Computed values

## Pd3P2S8 (P-3m1)
r2SCAN+rVV10 results
conduction-band effective mass parallel to the ab plane: 1.5 m_0
electron effective mass along the c axis: 0.99 m_0

## C13H6F5NO2 (P-1)
r2SCAN+rVV10 results
electron effective mass along a direction 36° from [11−1]: 2.0 m_0
electron effective mass along [1−10]: 3.1 m_0
me* at 10° from the ab-plane normal: 14 m_0

## CdHfSiO5 (C2/c)
DFT-r2SCAN results
effective electron mass in the b direction: 0.39 m_0
electron mass in a direction 14° away from the perpendicular to the b–c plane: 0.45 m_0
effective electron mass at 14° to the c direction: 0.54 m_0

## LaVO2(IO3)4·H2O (P2_1)
DFT-r2SCAN results
effective electron mass in the b direction: 15 m_0
conduction-band effective mass at 9° from the a axis: 26 m_0